Calculated properties

Compound	Space group	Functional	Remark	Result
Sr2Ca4TeSe5	C2, monoclinic	r2SCAN meta-GGA	-	volume of the unit cell (24 atoms) 690.5 Å³
B3 magnesium telluride	-	PBE+D3	-	unit cell volume 269.4 Å³; number of atoms in the cell 8; volume per atom 33.67 Å³
AsS (arsenic(II) sulfide)	C2/c, monoclinic	DFT-LDA	-	unit cell volume 692.7 Å³; number of atoms in the cell 32
NaAgSnCl6	P-31c	r2SCAN+rVV10	-	conventional cell volume 440.1 Å³; number of formula units Z 2
ordered Ba0.5Ca0.5Au2Si2	Cmmm, orthorhombic	HSE06 hybrid DFT	-	unit cell volume (20 atoms) 401.2 Å³
Sn3Ga	Pm-3m, cubic	HSE06 hybrid DFT	-	unit cell volume 101.9 Å³; number of atoms in the cell 4
KSrF4	I41/amd, tetragonal	r2SCAN meta-GGA	-	volume of the unit cell 411.8 Å³; number of atoms in the cell 24
Mn (manganese metal)	Im-3m, cubic	GGA-PBEsol	not the ground state	unit cell volume (2 atoms) 20.83 Å³
ZrAl2Ga	I4/mmm	r2SCAN+D3(BJ)-ATM	-	conventional cell volume (8 atoms) 138.0 Å³
GeSiO4	I-4	r2SCAN meta-GGA	-	unit cell volume 184.0 Å³; number of formula units Z 2; volume per atom 15.33 Å³
V4NiGaC2	P-6m2, hexagonal	HSE12s	-	conventional cell volume (8 atoms) 87.52 Å³
Ga2AlNAs2	P3m1, trigonal	SG4	-	volume of the unit cell 112.2 Å³; number of formula units Z 1